Formula	Space group	Theory	Result
rock-salt SnAs	Fm-3m	GGA-PBEsol	α_V/3 (300 K) 15.94 ×10⁻⁶ K⁻¹; heat-capacity-weighted average of the mode Grüneisen parameters at 300 K 2.018; isobaric heat capacity at 300 K 50.54 J/(mol K); S_298.15 85.14 J/(mol K)
Heusler Fe2TiSn	Fm-3m	r²SCAN	constant-volume heat capacity (Cv, 50 K) 18.4 J/(mol K); constant-volume heat capacity (Cv, 100 K) 55.6 J/(mol K); constant-volume heat capacity (Cv, 200 K) 84.8 J/(mol K); constant-volume heat capacity (Cv, 298 K) 92.4 J/(mol K); constant-volume heat capacity (Cv, 600 K) 98.0 J/(mol K); constant-volume heat capacity (Cv, 1000 K) 99.2 J/(mol K)
tetragonal LaAgAuAl2	I-4m2	r²SCAN	formation energy relative to the convex hull 69 meV/atom; cohesive energy (E_coh) 4.05 eV/atom; electronic DOS g(E_F) 0.53 per eV per atom; bare Sommerfeld coefficient 6.25 mJ/(mol K²); crystal density 7.78 g/cm^3; spin-orbit-corrected formation energy per atom -0.585 eV/atom
orthorhombic YZnGa6	Cmmm	r²SCAN	formation energy relative to the convex hull 152 meV/atom; cohesive energy (E_coh) 2.99 eV/atom; electronic DOS g(E_F) 0.36 per eV per atom; bare Sommerfeld coefficient 6.72 mJ/(mol K²); crystal density 6.40 g/cm^3
monoclinic Co8Pt3	C2/m	r²SCAN	formation energy relative to the convex hull 54 meV/atom; cohesive energy (E_coh) 5.05 eV/atom; electronic DOS g(E_F) 0.79 per eV per atom; bare Sommerfeld coefficient 20.6 mJ/(mol K²); crystal density 13.06 g/cm^3; spin-orbit-corrected formation energy per atom -0.061 eV/atom
Sr8Mg	I4/mmm	r²SCAN	formation energy relative to the convex hull 53 meV/atom; cohesive energy (E_coh) 1.75 eV/atom; electronic DOS g(E_F) 1.10 per eV per atom; bare Sommerfeld coefficient 23.31 mJ/(mol K²); crystal density 2.60 g/cm^3
C4H6FN3Zn	I-42d	r²SCAN+rVV10	S_vib at 50 K 16 J/(mol K); S_vib at 100 K 51 J/(mol K); S_vib at 200 K 117 J/(mol K); S_vib at 298 K 174 J/(mol K); S_vib at 600 K 312 J/(mol K); S_vib at 1000 K 450 J/(mol K)
tetragonal LiAgMnI4	I-4	r²SCAN+U+rVV10	S_vib at 50 K 90.3 J/(mol K); S_vib at 100 K 171.5 J/(mol K); S_vib at 200 K 275.1 J/(mol K); S_vib at 298 K 340.9 J/(mol K); S_vib at 600 K 459.9 J/(mol K); S_vib at 1000 K 548.8 J/(mol K)
Hf5Bi	Cmmm	r²SCAN	formation energy relative to the convex hull 51 meV/atom; cohesive energy (E_coh) 5.74 eV/atom; electronic DOS g(E_F) 1.12 per eV per atom; bare Sommerfeld coefficient 15.84 mJ/(mol K²); crystal density 13.53 g/cm^3; spin-orbit-corrected formation energy per atom -0.035 eV/atom
Mg4Pd15Bi	P4/mmm	r²SCAN	formation energy relative to the convex hull 10 meV/atom; cohesive energy (E_coh) 3.95 eV/atom; electronic DOS g(E_F) 0.77 per eV per atom; bare Sommerfeld coefficient 36.2 mJ/(mol K²); crystal density 10.13 g/cm^3; spin-orbit-corrected formation energy per atom -0.409 eV/atom
tetragonal MgFeNi2C	P4/mmm	PBEsol+DMFT	Sommerfeld coefficient γ 9.000 mJ/(mol K²)
orthorhombic AgZn6Ga	Amm2	r²SCAN	formation energy relative to the convex hull 64 meV/atom; cohesive energy (E_coh) 1.78 eV/atom; electronic DOS g(E_F) 0.27 per eV per atom; bare Sommerfeld coefficient 5.12 mJ/(mol K²); crystal density 7.90 g/cm^3